{"compound": "ScHO", "space_group": "F-43m", "method": "r²SCAN", "bulk modulus [GPa]": 160}